{"formula": "stannite Cu₂CdSiTe₄", "sg": "I-42m", "xc": "r2SCAN meta-GGA", "incompressibility [GPa]": 54}
{"formula": "orthorhombic Ge2 Zr1", "sg": "Cmcm", "case": "(021)-oriented surface, outermost layer Ge, subsurface Ge and Zr", "xc": "r2SCAN meta-GGA", "surface energy per unit area [J/m²]": 1.11}
{"formula": "tetragonal Ir1 Pt1", "sg": "P4/nmm", "xc": "r2SCAN meta-GGA", "mean ε2 over 800–2500 nm (interband only, no Drude term)": 98}
{"formula": "cubic Au1 Cd1 Sb1", "sg": "F-43m", "case": "negative charge carriers (e⁻)", "xc": "r2SCAN + SOC", "remark": "The undoped crystal's own electrons and holes change the coefficient by 10 μV/K or more up to 10²¹ per cm³ at 300 K, up to 10²¹ at 600 K and up to 10²¹ at 900 K, and the second set's often at heavier doping and lower temperature too. Those values, of which some even have their sign reversed, hang on the overlap, and on giving electrons and holes the same relaxation time. r2SCAN can close a real gap. HSE06 gives these bands no gap", "Seebeck coefficient (1e+18 cm⁻³ doping, 600 K) [μV/K]": 2, "Seebeck coefficient (1e+19 cm⁻³ doping, 600 K) [μV/K]": 2, "Seebeck coefficient (1e+20 cm⁻³ doping, 600 K) [μV/K]": 1, "Seebeck coefficient (1e+21 cm⁻³ doping, 600 K) [μV/K]": -3}
{"formula": "rhombohedral Li1 O2 Sc1", "sg": "R-3m", "xc": "mBJ", "electron band mass [m_e]": 1.74}
{"formula": "orthorhombic Ag1 Ba1 Se3 Y1", "sg": "Cmcm", "case": "antisite Y on the Ba sublattice, growth conditions giving the lowest defect formation energy", "xc": "r2SCAN+rVV10 with HSE06 band edges", "formation energy with the Fermi level at midgap [eV]": 1.44}
{"formula": "orthorhombic Au1 Pd1 Rh1 Zr1", "sg": "Pmmm", "xc": "PET-OMat-S (machine-learned potential)", "lowest optical phonon frequency at Γ (imaginary shown as negative) [cm⁻¹]": 114.3}
{"formula": "hexagonal Ba5 Ir4 Ni4 O24 Rb3", "sg": "P-6m2", "xc": "r2SCAN meta-GGA", "remark": "the magnetic order is undecided", "net spin moment [μB per atom]": 0.00}
{"formula": "GeO₂ glass", "case": "Ni on the Ge site, ⟨…⟩ over sites", "xc": "HSE06 hybrid DFT", "remark": "this method missed its lab check; a learned potential made the glass", "vertical transition level (+1 → 0) relative to the valence band maximum [eV]": 3.54, "vertical CTL (+1 → 0) depth from the CBM [eV]": 1.69, "vertical transition level (0 → -1) relative to the valence band maximum [eV]": 3.12, "vertical CTL (0 → -1) depth from the CBM [eV]": 2.11, "vertical transition level (-1 → 0) relative to the valence band maximum [eV]": 0.97, "vertical CTL (-1 → 0) depth from the CBM [eV]": 4.25}
{"formula": "F-43m ZnSe(110) on Pm-3m BaSnO3(110)", "xc": "r2SCAN+rVV10 with HSE06 band edges", "VBO (ZnSe − BaSnO₃) [eV]": 2.74, "CBO (ZnSe − BaSnO₃) [eV]": 2.49}
{"formula": "monoclinic O9 Sb3 Y1", "sg": "P2₁/m", "xc": "HSE06 hybrid DFT", "calculated bandgap [eV]": 3.38}
{"formula": "monoclinic Ru1 Si2 Sr1", "sg": "P2₁/m", "xc": "r2SCAN meta-GGA", "unscreened Drude plasma energy [eV]": 3.71, "lowest principal unscreened plasma frequency [eV]": 2.72, "position of the lowest plasmon resonance [eV]": 15.65, "solar absorptance of an opaque sample [%]": 52, "visible transmittance T_vis at a film thickness of 10 nm [%]": 33, "spectral extent of optical hyperbolicity [eV]": 0.00}
{"formula": "monoclinic S2 Tb1", "sg": "P2₁/c", "case": "for T = 300 K", "xc": "r2SCAN meta-GGA", "ω at 50% κ_ph accumulation [cm⁻¹]": 51, "ω at 90% κ_ph accumulation [cm⁻¹]": 133}
{"formula": "monoclinic Br6 Cs2 K1 Tl3", "sg": "C2/m", "xc": "r2SCAN+rVV10", "zz component of the Cs electric-field-gradient tensor in its principal axis system [×10²¹ V/m²]": -3.18, "electric field gradient asymmetry η at the cesium nucleus": 0.98, "absolute value of eQV_zz/h at the cesium nucleus [MHz]": 0.264, "highest-frequency Cs NQR line [MHz]": 0.051, "zz component of the K electric-field-gradient tensor in its principal axis system [×10²¹ V/m²]": -1.43, "electric field gradient asymmetry η at the potassium nucleus": 0.67}
{"formula": "Ta2Co3Ni3", "sg": "Pmmm", "xc": "r2SCAN meta-GGA", "remark": "metallic, and in good metals electrons carry most of the heat", "Pugh ratio (K/G)": 1.98, "longitudinal acoustic velocity [km/s]": 5.79, "transverse wave speed c_T [km/s]": 3.18, "mean acoustic wave velocity [km/s]": 3.55, "T_Debye [K]": 463, "amorphous limit of the lattice thermal conductivity [W/m-K]": 1.3}
{"formula": "pyroxene CaCoGe₂O₆", "xc": "r2SCAN+U", "energy above the convex hull [meV atom⁻¹]": 0.0, "mass per unit volume [g/cm^3]": 4.72}